Simulation summary

- K2InScS4 (P-3m1): r²SCAN0 volume of the conventional unit cell 186.0 Å³, number of atoms in the cell 8, volume per atom 23.25 Å³
- MnFe3Co3Pt (P4mm): DFT-PBEsol (remark: not the ground state) unit cell volume (8 atoms) 92.92 Å³
- cubic SrMnO3: DFT-r2SCAN cell volume (5 atoms) 54.50 Å³, volume per atom 10.90 Å³
- AgAlGeSe2S2 (C2): MACE-MPA-0 (machine-learned potential) unit cell volume (14 atoms) 342.1 Å³
- tetragonal TaNb2O3 (P4/mmm): DFT-PBEsol unit-cell volume (6 atoms) 73.62 Å³
- triclinic Rb2LiInBr2Cl4 (P-1): DFT-PBEsol unit cell volume (10 atoms) 284.1 Å³
- rhombohedral GaScO3 (R3c): DFT-PBE cell volume V (hexagonal axes, Z = 6) 331.3 Å³
- orthorhombic HoPtGa (Pnma): DFT-r2SCAN unit-cell volume 229.0 Å³, number of atoms in the cell 12
- tetragonal BaSrGa (I4mm): r²SCAN+rVV10 volume of the conventional unit cell (6 atoms) 237.4 Å³
- tetragonal CsCd4P2As (P4/mmm): optB88-vdW cell volume (Z = 1) 215.8 Å³, volume per atom 26.98 Å³
- RbScS2 (P63/mmc): DFT-r2SCAN unit cell volume (8 atoms) 194.9 Å³
- monoclinic PbSn(OH)4 (C2): r²SCAN+rVV10 unit cell volume (20 atoms) 244.0 Å³
- Al6P4SbAs (C222): DFT-HSE06 unit cell volume 532.9 Å³, number of atoms in the cell 24
- rhombohedral Ti5Ru6Sb3 (R3m): DFT-r2SCAN cell volume V (hexagonal axes) 699.3 Å³, number of formula units Z 3
- Hg3GeO4 (P1): rev-vdW-DF2 conventional cell volume 143.1 Å³, number of atoms in the cell 8
- triclinic Li11Ti5O16 (P-1): DFT-r2SCAN unit-cell volume 280.3 Å³, number of formula units Z 1, volume per atom 8.760 Å³